With first-order quasi-harmonic phonons in HSE06 (with r2SCAN's k-mesh correction), we obtain for cubic La3YO6 in Ia-3 a volume at 300 K with vibrations by HSE06 of 17.56 Å³ per atom and a share of the positive part of the expansion at 300 K that modes with a negative Grüneisen parameter cancel, by HSE06 of 1 %.